When NbTiFeO6 (space group P42nm) is calculated with r²SCAN+U, the formation energy per atom is -2.73 eV per atom.